Calculated properties

phonons alone in PBEsol, at 300 K gives NbBe (Cmcm, No. 63) an electron mean free path at 300 K of 2.8 nm. phonons alone in PBEsol, at 300 K predicts that KSr2Cu2I2 (P-6m2, No. 187) has an electron mean free path at 300 K of 11.2 nm.